Computed values

Task: estimate the r2SCAN result for rhombohedral KLa2NbO6 [R3].
Answer: formation energy -3.25 eV atom⁻¹

Q: What does r2SCAN give for orthorhombic Ca3In2O6 [Pmc21]?
A: The powder d_eff is 0.32 pm/V, the max. d_SHG (all polarizations parallel) is 0.78 pm/V and the Miller's rule coefficient Δ is 0.013 pm/V.

Q: What does r²SCAN+rVV10 give for trigonal BiCl3 [P-31m]?
A: The n-type DOS effective mass is 0.89 mₑ, the 300 K effective density of conduction-band states NC is 2.1e+19 per cm³, the E_CB2 − E_CB1 is 0.90 eV, the hole effective mass is 1.6 mₑ, the m*_DOS,h is 1.5 mₑ and the effective DOS Nv (T = 300 K) is 4.8e+19 per cm³.

Q: What does r²SCAN+rVV10 give for RuAl(110) deposited on matlockite-type LaOCl(001)?
A: The equilibrium interfacial distance d0 is 2.51 Å.

Task: estimate the r²SCAN+rVV10 result for monoclinic C12H12N2O2S2 [P21/c].
Answer: energy above hull (E_hull) 327 meV/atom, cohesive energy per atom 4.76 eV atom⁻¹ and volumetric mass density 1.58 g cm⁻³

Q: What does SOGGA give for tetragonal LaY2Co2B2O3 [I4/mmm]?
A: The mean atomic volume is 12.2 Å³ per atom.

Task: estimate the PBEsol result for an orthorhombic Zr3O(131) slab [Cmc21].
Answer: E_surf 1.78 J/m2

Q: What does r2SCAN give for Y6Ir5Pd [Immm]?
A: The DOS(EF) (with SOC) is 0.36 per eV per atom.